Calculated properties

Task: estimate the G₀W₀@r2SCAN result for tetragonal Ga2Zn3Cu (P4/mmm, tetragonal).
Answer: lifetime of electrons at 2 eV by G0W0 17.9 fs, inelastic mean free path of electrons at 2 eV by G0W0 25.5 nm, inelastic mean free path of electrons at 5 eV by G0W0 5.0 nm, lifetime of holes at 2 eV by G0W0 16.3 fs and inelastic mean free path of holes at 2 eV by G0W0 15.4 nm